When Pt3Ga7 is calculated with r2SCAN meta-GGA, the volume change on forming from the elements is -5.59 %, the heat of formation is -539 kJ/mol, the energy above competing phases is 7.7 kJ/mol, the Young's modulus is 158 GPa, the bulk modulus is 130 GPa and the shear modulus is 61 GPa. When the compound Pd<sub>7</sub>Ga<sub>3</sub> is calculated with r2SCAN meta-GGA, the volume change on forming from the elements is -9.57 %, the heat of formation is -580 kJ/mol, the energy above competing phases is 1.4 kJ/mol, the Young's modulus is 148 GPa, the bulk modulus is 166 GPa and the shear modulus is 55 GPa.